Computed values

According to r2SCAN+SOC, holes in SrSnSeS (Pmm2) (remark: The undoped crystal's own electrons and holes change the coefficient by 10 μV/K or more up to 10¹⁸ per cm³ at 600 K and up to 10¹⁹ at 900 K, and the second set's often at heavier doping and lower temperature too. Those values hang on the gap, and on giving electrons and holes the same relaxation time. r2SCAN usually makes a gap too narrow. HSE06 gives these bands a gap of 0.47 eV) has a peak thermoelectric power factor per relaxation time at room temperature for a thermopower magnitude of 100 μV/K or more of 4.1 ×10¹⁰ W/(m K² s), a peak thermoelectric power factor per relaxation time at 600 K for a thermopower magnitude of 100 μV/K or more of 20 ×10¹⁰ W/(m K² s) and a peak thermoelectric power factor per relaxation time at 900 K for a thermopower magnitude of 100 μV/K or more of 57 ×10¹⁰ W/(m K² s). At the r2SCAN+SOC level, electrons in SrC₂O₄·H₂O (P1̄) shows a maximum S²σ/τ at room temperature of 7.8 ×10¹⁰ W/(m K² s), a maximum S²σ/τ at 600 K of 9.1 ×10¹⁰ W/(m K² s) and a maximum S²σ/τ at 900 K of 8.1 ×10¹⁰ W/(m K² s). According to r2SCAN+SOC, holes in BiIn2Te4 (P4/nnc) (remark: The undoped crystal's own electrons and holes change the coefficient by 10 μV/K or more up to 10¹⁸ per cm³ at 900 K, and the second set's often at heavier doping and lower temperature too. Those values hang on the gap, and on giving electrons and holes the same relaxation time. r2SCAN usually makes a gap too narrow. HSE06 gives these bands a gap of 1.17 eV) has a maximum S²σ/τ at room temperature of 6.9 ×10¹⁰ W/(m K² s), a maximum S²σ/τ at 600 K of 13 ×10¹⁰ W/(m K² s) and a maximum S²σ/τ at 900 K of 16 ×10¹⁰ W/(m K² s). According to HSE06+SOC, electrons in Sr2CaMoO6 (Fm-3m) has a maximum S²σ/τ at room temperature of 20 ×10¹⁰ W/(m K² s), a maximum S²σ/τ at 600 K of 53 ×10¹⁰ W/(m K² s) and a maximum S²σ/τ at 900 K of 76 ×10¹⁰ W/(m K² s). At the r2SCAN+SOC level, holes in HoB₄ (holmium tetraboride) (P4/mbm) (remark: The undoped crystal's own electrons and holes change the coefficient by 10 μV/K or more up to 10²¹ per cm³ at 300 K, up to 10²¹ at 600 K and up to 10²¹ at 900 K, and the second set's often at heavier doping and lower temperature too. Those values hang on the overlap, and on giving electrons and holes the same relaxation time. r2SCAN can close a real gap) shows a maximum S²σ/τ at room temperature of 0.11 ×10¹⁰ W/(m K² s), a maximum S²σ/τ at 600 K of 0.93 ×10¹⁰ W/(m K² s) and a maximum S²σ/τ at 900 K of 2.6 ×10¹⁰ W/(m K² s). At the r2SCAN+SOC level, holes in AlBaF₆Li (P2₁/c) (remark: The holes are so heavy that they may hop rather than move in bands, which the calculation assumes) shows a maximum S²σ/τ at room temperature of 3.3 ×10¹⁰ W/(m K² s), a maximum S²σ/τ at 600 K of 3.6 ×10¹⁰ W/(m K² s) and a maximum S²σ/τ at 900 K of 3.7 ×10¹⁰ W/(m K² s). At the HSE06+SOC level, electrons in CuInS₂SeZr (Cmcm) shows a maximum S²σ/τ at room temperature of 26 ×10¹⁰ W/(m K² s), a maximum S²σ/τ at 600 K of 50 ×10¹⁰ W/(m K² s) and a maximum S²σ/τ at 900 K of 69 ×10¹⁰ W/(m K² s). At the HSE06+SOC level, electrons in β-arsenic(III) telluride (R3̄m) shows a maximum S²σ/τ at 600 K of 68 ×10¹⁰ W/(m K² s) and a maximum S²σ/τ at 900 K of 130 ×10¹⁰ W/(m K² s). According to r2SCAN+SOC, electrons in NbO(PO4) (Pna21) has a maximum S²σ/τ at room temperature of 28 ×10¹⁰ W/(m K² s), a maximum S²σ/τ at 600 K of 39 ×10¹⁰ W/(m K² s) and a maximum S²σ/τ at 900 K of 44 ×10¹⁰ W/(m K² s). At the HSE06+SOC level, electrons in V2WO8 (Cm) shows a maximum S²σ/τ at room temperature of 13 ×10¹⁰ W/(m K² s), a maximum S²σ/τ at 600 K of 25 ×10¹⁰ W/(m K² s) and a maximum S²σ/τ at 900 K of 32 ×10¹⁰ W/(m K² s). At the HSE06+SOC level, electrons in Cd2Sn2SbP3 (C2) shows a maximum S²σ/τ at room temperature of 1.0 ×10¹⁰ W/(m K² s), a maximum S²σ/τ at 600 K of 4.1 ×10¹⁰ W/(m K² s) and a maximum S²σ/τ at 900 K of 12 ×10¹⁰ W/(m K² s). At the r2SCAN+SOC level, electrons in MgO₃Sn₂ (Pnma) shows a maximum S²σ/τ at room temperature of 9.1 ×10¹⁰ W/(m K² s), a maximum S²σ/τ at 600 K of 27 ×10¹⁰ W/(m K² s) and a maximum S²σ/τ at 900 K of 45 ×10¹⁰ W/(m K² s). At the HSE06+SOC level, electrons in AgGaMg₂Te₄ (I4̄2m) shows a peak thermoelectric power factor per relaxation time at room temperature for a thermopower magnitude of 100 μV/K or more of 5.4 ×10¹⁰ W/(m K² s). At the HSE06+SOC level, electrons in ordered Ba₀.₂Ca₀.₈Se (C2/m) shows a maximum S²σ/τ at room temperature of 10 ×10¹⁰ W/(m K² s), a maximum S²σ/τ at 600 K of 28 ×10¹⁰ W/(m K² s) and a maximum S²σ/τ at 900 K of 48 ×10¹⁰ W/(m K² s). At the r2SCAN+SOC level, electrons in BiSe₃Si (R3̄) (remark: The undoped crystal's own electrons and holes change the coefficient by 10 μV/K or more up to 10¹⁸ per cm³ at 600 K and up to 10¹⁹ at 900 K, and the second set's often at heavier doping and lower temperature too. Those values hang on the gap, and on giving electrons and holes the same relaxation time. r2SCAN usually makes a gap too narrow. HSE06 gives these bands a gap of 0.72 eV) shows a maximum S²σ/τ at room temperature of 5.6 ×10¹⁰ W/(m K² s), a maximum S²σ/τ at 600 K of 13 ×10¹⁰ W/(m K² s) and a maximum S²σ/τ at 900 K of 20 ×10¹⁰ W/(m K² s). According to r2SCAN+SOC, holes in Ag2HgSiTeSe3 (Cm) (remark: The undoped crystal's own electrons and holes change the coefficient by 10 μV/K or more up to 10¹⁹ per cm³ at 600 K and up to 10²⁰ at 900 K, and the second set's often at heavier doping and lower temperature too. Those values, of which some even have their sign reversed, hang on the gap, and on giving electrons and holes the same relaxation time. r2SCAN usually makes a gap too narrow. HSE06 gives these bands a gap of 0.81 eV) has a maximum S²σ/τ at room temperature of 16 ×10¹⁰ W/(m K² s), a maximum S²σ/τ at 600 K of 31 ×10¹⁰ W/(m K² s) and a maximum S²σ/τ at 900 K of 42 ×10¹⁰ W/(m K² s). At the HSE06+SOC level, electrons in HfPdSi (Pnma) shows a maximum S²σ/τ at room temperature of 3.1 ×10¹⁰ W/(m K² s), a maximum S²σ/τ at 600 K of 12 ×10¹⁰ W/(m K² s) and a maximum S²σ/τ at 900 K of 25 ×10¹⁰ W/(m K² s). At the r2SCAN+SOC level, electrons in AgBiCr₂O₈ (I4̄) (remark: The undoped crystal's own electrons and holes change the coefficient by 10 μV/K or more up to 10¹⁸ per cm³ at 900 K, and the second set's often at heavier doping and lower temperature too. Those values hang on the gap, and on giving electrons and holes the same relaxation time. r2SCAN usually makes a gap too narrow. HSE06 gives these bands a gap of 2.28 eV) shows a maximum S²σ/τ at room temperature of 18 ×10¹⁰ W/(m K² s), a maximum S²σ/τ at 600 K of 30 ×10¹⁰ W/(m K² s) and a maximum S²σ/τ at 900 K of 34 ×10¹⁰ W/(m K² s). According to HSE06+SOC, electrons in CsVO₃ (caesium metavanadate) (Pbcm) (remark: The electrons are so heavy that they may hop rather than move in bands, which the calculation assumes) has a maximum S²σ/τ at room temperature of 12 ×10¹⁰ W/(m K² s), a maximum S²σ/τ at 600 K of 18 ×10¹⁰ W/(m K² s) and a maximum S²σ/τ at 900 K of 19 ×10¹⁰ W/(m K² s). According to r2SCAN+SOC, electrons in TiSn7O16 (Immm) has a maximum S²σ/τ at room temperature of 2.5 ×10¹⁰ W/(m K² s), a maximum S²σ/τ at 600 K of 6.7 ×10¹⁰ W/(m K² s) and a maximum S²σ/τ at 900 K of 12 ×10¹⁰ W/(m K² s). At the r2SCAN+SOC level, holes in K2U2O7 (P21/c) shows a maximum S²σ/τ at room temperature of 6.4 ×10¹⁰ W/(m K² s), a maximum S²σ/τ at 600 K of 13 ×10¹⁰ W/(m K² s) and a maximum S²σ/τ at 900 K of 16 ×10¹⁰ W/(m K² s). At the r2SCAN+SOC level, holes in GeLiNbO₅ (Pnma) shows a maximum S²σ/τ at room temperature of 12 ×10¹⁰ W/(m K² s), a maximum S²σ/τ at 600 K of 18 ×10¹⁰ W/(m K² s) and a maximum S²σ/τ at 900 K of 19 ×10¹⁰ W/(m K² s). At the r2SCAN+SOC level, holes in P₂SiSr (I4̄2d) shows a maximum S²σ/τ at room temperature of 2.9 ×10¹⁰ W/(m K² s), a maximum S²σ/τ at 600 K of 7.7 ×10¹⁰ W/(m K² s) and a maximum S²σ/τ at 900 K of 17 ×10¹⁰ W/(m K² s). According to HSE06+SOC, electrons in beta-tellurium(IV) oxide (Pbca) has a maximum S²σ/τ at room temperature of 3.5 ×10¹⁰ W/(m K² s), a maximum S²σ/τ at 600 K of 9.2 ×10¹⁰ W/(m K² s) and a maximum S²σ/τ at 900 K of 15 ×10¹⁰ W/(m K² s).